DFT results

| Compound | Symmetry | Theory | Result |
|---|---|---|---|
| IrNi2Si6 | I4/mmm | DFT (PBEsol) | cell volume V (Z = 2) 247.2 Å³ |
| Na2NiS2 | Ibam | r²SCAN+rVV10 | volume of the conventional unit cell 389.8 Å³; number of atoms in the cell 20; volume per atom 19.49 Å³ |
| ZrS2 | P63mc | MACE-MPA-0+D3(BJ) (machine-learned potential) | volume of the conventional unit cell 134.5 Å³; number of formula units Z 2 |
| trizinc divanadate (Zn3V2O8) | P-1 | r2SCAN meta-GGA | conventional cell volume (Z = 1) 159.8 Å³ |
| A15 Nb3Pb | - | LAK | unit-cell volume 160.6 Å³; number of atoms in the cell 8; volume per atom 20.07 Å³ |
| ZrPdCuSn | F-43m | r2SCAN meta-GGA | unit cell volume 275.7 Å³; number of atoms in the cell 16; volume per atom 17.23 Å³ |
| ordered BiSeI0.25Br0.75 | Cm | PET-OMat-S+D3(BJ) (machine-learned potential) | cell volume (24 atoms) 775.8 Å³ |
| cubic Sr2Si | Fm-3m | DFT (PBE) | volume of the conventional unit cell 445.0 Å³; number of formula units Z 4; volume per atom 37.08 Å³ |